Computed values

IrSi3P2 in P1
functional: HSE
theoretical energy gap: 1.08 eV